First-principles data

Cl8 In2 K1 Pa1 (P2/m, #10)
functional: r2SCAN+rVV10
mean atomic volume: 32.8 A^3/atom

WC in contact with AlGaN$_{2}$(0001)
functional: r2SCAN meta-GGA
specific interfacial energy: 3.02 J m-2

amorphous NbLaBiSiO$_{x}$ (Nb:La:Bi:Si = 65:18:12:5)
functional: r2SCAN+rVV10
remark: a learned potential made the glass
κ$_{min}$ (Cahill-Pohl, 300 K): 0.75 W/m-K
glass-limit thermal conductivity from Cahill's formula for T ≫ Θ$_{D}$: 0.80 W/m-K
longitudinal sound velocity: 4.10 km s⁻¹
transverse sound velocity: 2.24 km s⁻¹

Ir3 Mg1 Sb4 Sr2 (P-4m2, #115)
functional: r2SCAN meta-GGA
spectral position of the reflectivity minimum: 460 nm
reflectance R(λ$_{dip}$): 26 %

Cd1 Ge1 In1 Sb3 (P2$_{1}$, #4)
functional: r2SCANh
net magnetization: 0.00 Bohr magnetons per atom

Ag1 Hg2 Pd4 Ta2 (C2/m, #12)
functional: PET-OMAD-S (machine-learned potential)
transverse wave speed c$_{T}$ in a polycrystalline solid: 1.843 km s⁻¹
Debye temperature from elastic constants: 244.0 K

Pb4ZrTi3O12 (I4mm), at 300 K
functional: r2SCAN meta-GGA
force from third-order IFCs as % of that from second-order IFCs at classical thermal displacements: 14
4ph percentage of the scattering rate of heat-carrying modes: 25

As1 C4 Ta2 Ti1 V2 (P6$_{3}$/mmc, #194)
functional: DFT (PBEsol)
formation energy per atom: -0.74 eV/atom

CsGaP (Immm), (100) surface, 3.8 Å film
functional: DFT (PBEsol)
surface ionization potential: 3.54 eV

wurtzite ZnO, complex of a F-on-O substitution and an In-on-Zn substitution
functional: PBE0
E$_{bind}$ for F$_\text{O}$ (q = +1) + In$_\text{Zn}$ (q = +1) -> (F$_\text{O}$-In$_\text{Zn}$) (q = +2) (> 0 is attractive): -0.77 eV

Co6 Cu5 Ru3 (P3m1, #156)
functional: PET-OMat-S (machine-learned potential)
G$_{VRH}$: 81.95 GPa
Young's modulus (Voigt–Reuss–Hill average): 213.0 GPa
C11: 311.9 GPa
C12: 134.1 GPa
C13: 99.95 GPa
C33: 305.4 GPa

Cs7 Sb1 Te2 (Immm, #71)
functional: r2SCAN+rVV10
compression modulus: 12 GPa

H1 S1 Se1 U1 (R3m, #160)
functional: r2SCAN+rVV10
energy above hull (E$_{hull}$): 169 meV per atom
cohesive energy: 4.65 eV/atom
ρ$_{calc}$: 7.39 g/cm3
formation energy E$_{f}$ calculated with spin–orbit coupling (SOC): -1.155 eV/atom

MgGaAlTe2Se2 (C2)
functional: r2SCAN+rVV10 and r2SCAN
effective LO phonon energy ħω_LO: 33 meV

Co1 Ge13 P1 Si17 (Pm, #6)
functional: r2SCAN meta-GGA
calculated band gap E$_{g}$: 0.00 eV

B2 Co1 Fe1 Ni2 (Fmm2, #42), double counting: fixed, bands: r2scan, kelvin: 600
functional: r2SCAN+DMFT at 600 K with a fixed double counting
smaller of the magnetic-ion shares of the valence and conduction band edge states in DMFT, taken as 0 when no gap exists or a wide band sets it: 0.00 %

Co7Ag (Fm-3m)
functional: LDA (VWN)
near-Fermi-level density of states (DOS, window half-width ≈ 0.2 eV): 1.300 states/eV per atom
near-E$_{F}$ spin polarization: -76.88 %
largest atomic spin magnetic moment: 1.672 μB

Mg2 Nb1 O6 Sc1 (R3, #146)
functional: r2SCAN meta-GGA
largest linear electro-optic coefficient: 13.3 pm/V
largest product of the cubed refractive index and the Pockels coefficient: 110 pm/V
largest n³r divided by the dielectric constant along the field: 5.64 pm/V

Mg2V2O7 (P-1), +1% uniaxial strain along [010]
functional: r2SCAN meta-GGA
electron band mass: 6.00 m_0

amorphous titanium germanium oxide (Ge/(Ti+Ge) = 0.33)
functional: r2SCAN+rVV10
remark: a learned potential made the glass
average Born effective charge of Ge: 3.94 e
average Born effective charge of O: -2.26 e
average Born effective charge of Ti: 4.80 e

P63/mmc Mg(10-11) on P42/mnm MnO2(110)
functional: r2SCAN+rVV10
shortest distance across the interface: 1.92 Å
interface dipole barrier: -2.91 eV

CoSO4 (Cmcm)
functional: r2SCAN+U
number of electrons in occupied 3d states per Co atom: 7.2
DOS-weighted average of E − E$_{VBM}$ over occupied Co 3d states: -2.37 eV
number of electrons in occupied 3p states per S atom: 1.2
DOS-weighted average of E − E$_{VBM}$ over occupied S 3p states: -6.90 eV
number of electrons in occupied 2p states per O atom: 4.9
DOS-weighted average of E − E$_{VBM}$ over occupied O 2p states: -3.70 eV

pyrochlore Eu$_{2}$Sn$_{2}$O$_{7}$, at 300 K
functional: r2SCAN meta-GGA
median mean free path (MFP) of heat-conducting phonons: 170 nm
median speed of heat-carrying phonons: 3.4 km s⁻¹
median τ of heat-carrying phonons: 28 ps

CaCu2SiS4 (I-42m), -0.8% uniaxial strain along [100]
functional: r2SCAN meta-GGA
min. optical phonon freq. at Γ (imag. as negative): 66.69 cm^-1
mean electronic dielectric constant ε$_{∞}$: 6.128
orientationally averaged refractive index in the long-wavelength limit: 2.475